First-principles data

crystal & space group & theory & result \\
\hline
B$_{3}$FeNb & Cmcm & r2SCAN & nearest-neighbour B–B distance 1.77 Å; NN Fe–B separation 2.08 Å; NN Nb–B separation 2.39 Å \\
β-thulium disilicate & - & r2SCAN & NN Si–O separation 1.62 Å; NN Tm–O separation 2.20 Å \\
FeLaNiO$_{6}$Zn & Cm & r2SCAN+U & NN Fe–O separation 1.85 Å; NN Ni–O separation 1.98 Å; NN Zn–O separation 2.05 Å; NN La–O separation 2.29 Å \\
AcO$_{4}$Sb & P2$_{1}$/c & r2SCAN & NN Sb–O separation 1.93 Å; NN Ac–O separation 2.48 Å \\
Ta6RhIr & Pm-3 & r2SCAN & nearest-neighbour Ta–Ta distance 2.57 Å; NN Ta–Ir separation 2.87 Å; NN Ta–Rh separation 2.87 Å \\
F$_{8}$Na$_{2}$Np & I4/mmm & r2SCAN+U & NN Np–F separation 2.11 Å; NN Na–F separation 2.39 Å \\
AlGeMn$_{4}$ & Pmc2$_{1}$ & r2SCAN & NN Mn–Al separation 2.58 Å; NN Mn–Ge separation 2.65 Å \\
InRb$_{3}$S$_{6}$Sc$_{2}$ & C2/m & r2SCAN+rVV10 & NN Sc–S separation 2.62 Å; NN In–S separation 2.66 Å; NN Rb–S separation 3.24 Å \\